{"formula": "Sr3Ca3Ru4O14", "sg": "P1, no. 1", "xc": "DFT-r2SCAN", "remark": "the magnetic order is undecided", "total magnetic moment [μB per formula unit]": 8.00}
{"formula": "La4PdGa12", "sg": "Im-3m", "xc": "DFT-r2SCAN", "total magnetic moment [μB per formula unit]": 0.00}
{"formula": "V4O7", "sg": "R3m, no. 160", "xc": "DFT-PBE", "total magnetic moment [μB per formula unit]": 6.00}
{"formula": "Hf3S4", "sg": "Cmmm, no. 65", "xc": "DFT-r2SCAN", "total magnetic moment [μB per formula unit]": 0.00}
{"formula": "Cd2AuGaSe4", "sg": "Cm, no. 8", "xc": "r²SCAN+rVV10", "total magnetic moment [μB per formula unit]": 0.00}
{"formula": "BaCu5S4", "sg": "Imm2, no. 44", "xc": "DFT-r2SCAN", "total magnetic moment [μB per formula unit]": 0.00}
{"formula": "AuInBi", "sg": "F-43m, no. 216", "xc": "DFT-r2SCAN", "total magnetic moment [μB per formula unit]": 0.00}
{"formula": "Rb2CuTaS4", "sg": "Fddd, no. 70", "xc": "HSEsol", "total magnetic moment [μB per formula unit]": 0.00}
{"formula": "Yb2MgI6", "sg": "P-31m, no. 162", "xc": "r²SCAN+rVV10", "total magnetic moment [μB per formula unit]": 0.00}
{"formula": "RuCo8", "sg": "I4/mmm, no. 139", "xc": "DFT-r2SCAN", "remark": "another spin order may be lower", "total magnetic moment [μB per formula unit]": 15.99}
{"formula": "Sm2Pt3Ge5", "sg": "Ibam, no. 72", "xc": "DFT-r2SCAN", "remark": "4f moments left out", "total magnetic moment [μB per formula unit]": 0.00}
{"formula": "MgReF6", "sg": "R-3, no. 148", "xc": "DFT-r2SCAN", "remark": "the magnetic order is undecided", "total magnetic moment [μB per formula unit]": 3.00}
{"formula": "Ba2TeF2", "sg": "I4/mmm, no. 139", "xc": "r²SCAN+rVV10", "total magnetic moment [μB per formula unit]": 0.00}
{"formula": "chalcopyrite ZnSnAs2", "sg": "I-42d, no. 122", "xc": "r²SCAN+rVV10", "total magnetic moment [μB per formula unit]": 0.00}
{"formula": "CsCeCuTe4", "sg": "P4/nmm, no. 129", "xc": "r²SCAN+rVV10", "total magnetic moment [μB per formula unit]": 0.00}
{"formula": "MnAl15W8O48", "sg": "C2, no. 5", "xc": "DFT-HSE06", "remark": "the magnetic order is undecided", "total magnetic moment [μB per formula unit]": 4.00}
{"formula": "Y3GaO6", "sg": "Cmc21, no. 36", "xc": "DFT-r2SCAN", "total magnetic moment [μB per formula unit]": 0.00}
{"formula": "V3SiB4", "sg": "Pmmm, no. 47", "xc": "DFT-PBE", "total magnetic moment [μB per formula unit]": 0.00}
{"formula": "MgNiFe2O6", "sg": "P-3m1, no. 164", "xc": "r²SCAN+U", "remark": "the magnetic order is undecided", "total magnetic moment [μB per formula unit]": 0.00}
{"formula": "HfTcBeB", "sg": "Amm2, no. 38", "xc": "DFT-r2SCAN", "total magnetic moment [μB per formula unit]": 0.00}
{"formula": "NbSiO4", "sg": "P1, no. 1", "xc": "DFT-r2SCAN", "total magnetic moment [μB per formula unit]": 0.00}
{"formula": "γ′-GaNi3", "xc": "DFT-r2SCAN", "total magnetic moment [μB per formula unit]": 0.96}
{"formula": "Ca2YP", "sg": "P4mm", "xc": "DFT-r2SCAN", "remark": "the magnetic order is undecided", "total magnetic moment [μB per formula unit]": 0.37}
{"formula": "BeS", "sg": "R3m, no. 160", "xc": "HSE06+D3", "total magnetic moment [μB per formula unit]": 0.00}
{"formula": "LaY2P", "sg": "R-3m, no. 166", "xc": "r²SCAN+rVV10", "total magnetic moment [μB per formula unit]": 0.00}
{"formula": "MnCoPtNi", "sg": "Imma, no. 74", "xc": "revPBE", "remark": "another spin order may be lower", "total magnetic moment [μB per formula unit]": 5.09}
{"formula": "Hf2ZrTa2FeOs6Ir3Al5", "sg": "P1, no. 1", "xc": "DFT-r2SCAN", "total magnetic moment [μB per formula unit]": 0.00}
{"formula": "NiBe2", "sg": "Fd-3m", "xc": "DFT-r2SCAN", "total magnetic moment [μB per formula unit]": 0.00}
{"formula": "L10 CoPd", "xc": "DFT-r2SCAN", "total magnetic moment [μB per formula unit]": 2.4}
{"formula": "Cs2KRhF6", "sg": "Fm-3m, no. 225", "xc": "DFT-r2SCAN", "total magnetic moment [μB per formula unit]": 0.00}
{"formula": "CePd2In", "sg": "P63/mmc, no. 194", "xc": "DFT-PBEsol", "total magnetic moment [μB per formula unit]": 0.56}
{"formula": "HfPd2Au", "sg": "Pmmn", "xc": "DFT-r2SCAN", "total magnetic moment [μB per formula unit]": 0.00}